DFT results

Formula & Space group & Case & Functional & Remark & Substitution energy [eV] \\
\hline
lanthanum fluorosulfide (LaSF) & P$\bar{6}$m2 & Cl-for-F substitution, 1 in 18 & PBEsol & - & 3.82 \\
TiZrSe$_{2}$Te$_{2}$ & - & P-for-Te substitution (site 4 of 4) in a sheet, 1 in 12 & PET-OMAD-S (machine-learned potential) & - & 0.92 \\
RhV$_{3}$Ta$_{2}$ & P6$_{3}$/mmc & Hf-for-Ta substitution, 1 in 12 & optB88-vdW & doubtful: it includes the strain energy of another functional's geometry & -0.21 \\
IrTi$_{2}$Si$_{2}$ & C2/m & Ru-for-Ir substitution, 1 in 6 & r2SCAN+rVV10 & - & 0.47 \\